Calculated properties

YPdGa2(010) surface (space group Cmcm, orthorhombic), 10.0 Å film / HSE06 hybrid DFT / work function Φ 3.30 eV
In3Sn4 (space group C2/m), on the lattice of Au3Sn4 / r2SCAN meta-GGA / calculated bandgap 0.00 eV
URh2B2C (space group I4/mmm, tetragonal) / r2SCAN meta-GGA / B–C nearest-neighbor distance 1.51 Å / Rh–B nearest-neighbor distance 2.17 Å / U–C nearest-neighbor distance 2.69 Å
Mg2Ir5CuB2 (space group P4/mbm, tetragonal) / r2SCAN meta-GGA / avg. Bader vol. (Mg) 5.0 Å³ / avg. Bader vol. (Ir) 18.9 Å³ / avg. Bader vol. (Cu) 10.1 Å³ / avg. Bader vol. (B) 6.2 Å³
ScIr2Al2 (space group P4/mbm, tetragonal) / r2SCAN meta-GGA / Ir–Al nearest-neighbor distance 2.54 Å / smallest scandium–scandium separation d_min 2.83 Å
LiCu3HfSe4 (space group P-43m, cubic) / r2SCAN meta-GGA / energy above the convex hull 23 meV/atom / cohesive energy 4.13 eV/atom / ρ 5.90 g/cm³ / formation energy with SOC -0.824 eV/atom
ZnBeTe2 (space group Pmn21, orthorhombic), Zn on the Te site, site 2a at 0 0.1 0.38 / HSE06 hybrid DFT / ε(2+/1+) − E_v 0.51 eV / E_c − ε(2+/1+) 2.06 eV / ε(1+/0) − E_v 0.89 eV / E_c − ε(1+/0) 1.68 eV / ε(0/1-) − E_v 1.29 eV / E_c − ε(0/1-) 1.28 eV
Nb4CrCN4 (space group I4mm, tetragonal) / DFT (PBEsol) / spin polarization near E_F 3.37 %
GdPtSbO6 (space group P312) / r2SCAN meta-GGA / onset of opposite-spin states below the top of the valence band 0.04 eV / opposite-spin CBM relative to the overall CBM 0.07 eV
Li2Pd3Zn (space group P4/mmm, tetragonal) / MACE-MPA-0 (machine-learned potential) / wavenumber of the lowest-lying optical phonon at the Brillouin zone centre (negative if imaginary) 79.32 cm-1
Na3NpO4 (space group Fmmm, orthorhombic) / r2SCAN meta-GGA / energy above the convex hull 0.0 meV/atom / cohesive energy 4.91 eV/atom / ρ 5.82 g/cm³ / formation energy with SOC -2.559 eV/atom
Ba2HgI6 (space group P21/c), neutral I vacancy, I-rich / r2SCAN+rVV10 / ΔE_f 1.89 eV
PbCd2Te4(001) surface (space group I-42m, tetragonal) / r2SCAN+rVV10 / work function Φ 4.67 eV
YNi6Zn6 (space group Immm, orthorhombic) / r2SCAN meta-GGA / avg. Bader vol. (Y) 14.3 Å³ / avg. Bader vol. (Ni) 12.9 Å³ / avg. Bader vol. (Zn) 13.1 Å³
ZrRhPdAl (space group I-4m2) / DFT (PBEsol) (remark: doubtful) / phonon-limited basal-plane resistivity at room temperature 58.79 μΩ·cm / c-axis electron-phonon resistivity at room temperature 35.13 μΩ·cm / λ_e-ph 0.185 / electron MFP at room temperature 11.13 nm
Cs2ReBr5Cl (space group I4mm) / r2SCAN+rVV10 / site-averaged Re spin moment (incl. induced contributions) 3 μB
C4H4Cl2 (space group P-1, triclinic) / DFT-LDA (remark: doubtful: it includes the strain energy of another functional's geometry) / E_form -0.06 eV/atom
Pr2ZrSe5 (space group Pnma, orthorhombic) / r2SCAN meta-GGA / 5d orbital population per Pr atom (occupied states) 1.8 / 4d orbital population per Zr atom (occupied states) 2.6 / 4p orbital population per Se atom (occupied states) 4.6 / DOS-weighted average of E − E_VBM over occupied Se 4p states -2.53 eV
La2H2TeSe (space group P-3m1) / r2SCAN meta-GGA / density of states effective mass for electrons 0.41 m_0 / effective conduction band density of states (300 K) 6.6e+18 per cm³ / energy difference between the first and second conduction bands 0.40 eV / hole eff. mass 1.9 m_0 / hole DOS effective mass 3.6 m_0 / VB effective density of states at room temperature 1.7e+20 per cm³
TaSn (space group F-43m) / DFT-LDA / DOS within ~0.2 eV of E_F 1.127 states/eV per atom / average v_F 2.963 10⁵ m/s
ScHf4P5 (space group R-3m) / r2SCAN meta-GGA / ρλ along the worst axis 21.1 ×10⁻¹⁶ Ω m²
CaZrP2 (space group R-3m) / r2SCAN meta-GGA / ρλ along the worst axis 87.7 ×10⁻¹⁶ Ω m²
SrPt2As2 (space group P21/c, monoclinic) / HSE06 hybrid DFT / volume per atom 21.9 A^3/atom
Pa2HfSiN2 (space group I41/amd, tetragonal) / r2SCAN meta-GGA / lattice-mismatch strain for the best symmetry-conserving match to a diamond(001) substrate 0.3 % / minimal coincident interface area with diamond(001) within 2% mismatch 13 Å² / ε_misfit for the best simple lattice match to diamond(001) without symmetry breaking 0.3 % / ε_misfit (best simple match on diamond(001)) 0.3 %
tetragonal CdSnP2(110)/tetragonal AgInS2(110) / r2SCAN+rVV10 with HSE06 band edges (remark: not checked against measurements) / valence band offset ΔE_v (positive if lower in the substrate) 0.52 eV / conduction band offset ΔE_c (positive if lower in the substrate) 0.26 eV
Sr2Sn(Se4)(OH)6·6H2O (space group P-1, triclinic), p-type transport / r2SCAN + spin-orbit coupling (remark: The undoped crystal's own electrons and holes change the coefficient by 10 μV/K or more up to 10¹⁸ per cm³ at 600 K and up to 10¹⁹ at 900 K, and the second set's often at heavier doping and lower temperature too. Those values, of which some even have their sign reversed, hang on the gap, and on giving electrons and holes the same relaxation time. r2SCAN usually makes a gap too narrow. HSE06 gives these bands a gap of 1.45 eV) / S (300 K, doping 1e+18 cm⁻³) 640 μV K⁻¹ / S (300 K, doping 1e+19 cm⁻³) 442 μV K⁻¹ / S (300 K, doping 1e+20 cm⁻³) 247 μV K⁻¹ / S (300 K, doping 1e+21 cm⁻³) 80 μV K⁻¹
4H-SiC (space group P63mc), F on C's site next to interstitial O / r2SCAN meta-GGA (remark: at or just beyond a band edge in HSE06) / ε(0/1-) − E_v 2.70 eV
CdYCu4 (space group F-43m, cubic) / HSE06 hybrid DFT / calculated bandgap 0.00 eV
Zr2MoCu (space group Fm-3m, cubic) / r2SCAN meta-GGA / reflectance at 450 nm 47 % / reflectance at 550 nm 61 % / reflectance at 633 nm 66 % / reflectance at 650 nm 66 %
TiIr6Al5 (space group Immm, orthorhombic) / r2SCAN meta-GGA / E_form -1.03 eV/atom
Cu2MoBr6 (space group C2/m, monoclinic) / r2SCAN+U+rVV10 / V_zz at the Cu nucleus -3.10 ×10²¹ V/m² / quadrupole asymmetry parameter for copper 0.98 / abs(C_Q) for Cu 16.5 MHz / highest NQR transition frequency for Cu 9.46 MHz / V_zz at the Mo nucleus -0.59 ×10²¹ V/m² / quadrupole asymmetry parameter for molybdenum 0.82
Ca2MnPaO6 (space group P21/c, monoclinic) / HSE06 hybrid DFT / maximum magnitude of the atomic-sphere moment μ(Mn) 3.33 μB